{"compound": "Ti2TcO6", "space_group": "Pnnm", "method": "DFT-HSE06", "calculated bandgap energy [eV]": 2.45}